DFT results

At the DFT-PBEsol level, the tin silicide SnSi9 (space group Imm2) shows a softest optical mode frequency at q = 0 (negative if unstable) of 69.79 1/cm, an average linear thermal expansion coefficient at 300 K of 2.084 ×10⁻⁶ K⁻¹, a Grüneisen constant γ at 300 K of 0.336, a Cp(300 K) of 205.1 J/(mol K) and a S(298.15 K) of 223.7 J/(mol K). According to PET-OMAD-S (machine-learned potential), the hafnium tin oxide HfSnO4 (space group P2/c) has a softest optical mode frequency at q = 0 (negative if unstable) of 100.5 1/cm, an average linear thermal expansion coefficient at 300 K of 2.276 ×10⁻⁶ K⁻¹, a Grüneisen constant γ at 300 K of 0.488, a Cp(300 K) of 115.32 J/(mol K) and a S(298.15 K) of 121.20 J/(mol K).